DFT results

* LaPb₃(110) (Pm3̄m)/AlN(112̄0) (P6₃mc) stack: r2SCAN+rVV10 d_min (film–substrate) 2.50 Å, interface dipole -0.452 eV
* InGaAs₂(001) (P4̄m2) [zincblende (100)]/CdS(100) (F4̄3m) stack, coincidence cell 2: r2SCAN+rVV10 closest approach of atoms across the junction 2.57 Å
* Re(101̄1) (P6₃/mmc)/ZnS(110) (F4̄3m) stack: r2SCAN+rVV10 d_min (film–substrate) 2.30 Å, interface dipole 1.07 eV
* Cu₃VS₄(100) (P4̄3m)/MgTe(112̄0) (P6₃mc) stack: r2SCAN+rVV10 d_min (film–substrate) 2.49 Å
* NbSi₂(0001) (P6₂22)/As₂S₃(010) (P2₁/c) stack: r2SCAN+rVV10 d_min (film–substrate) 2.30 Å, interface dipole -0.912 eV
* MnGa(101) (P4/mmm)/FeF₂(101) (P4₂/mnm) stack: r2SCAN+rVV10 d_min (film–substrate) 2.08 Å, interface dipole 0.25 eV
* Nb₃Ge(100) (Pm3̄n)/La₂SiO₅(100) (P2₁/c) stack: r2SCAN+rVV10 d_min (film–substrate) 2.11 Å, interface dipole 2.00 eV
* MoSi₂(001) (I4/mmm)/NaInSe₂(101̄4) (R3̄m) stack: r2SCAN+rVV10 d_min (film–substrate) 2.40 Å, interface dipole 0.77 eV
* I-43d Y2C3(100) on P-6m2 LiPd(10-10): r2SCAN+rVV10 d_min (film–substrate) 2.15 Å
* Pm-3m Fe4N(110) on P-4m2 HgCdTe2(100) [zincblende (110)]: r2SCAN+rVV10 d_min (film–substrate) 2.59 Å, interface dipole -0.47 eV
* SiO₂(101) (I4̄2d)/WSe₂(0001) (P6₃/mmc) stack: r2SCAN+rVV10 d_min (film–substrate) 2.43 Å
* Ti₂AlC(0001) (P6₃/mmc)/Sb₂Te₃(0001) (R3̄m) stack: r2SCAN+rVV10 d_min (film–substrate) 2.62 Å, interface dipole 0.455 eV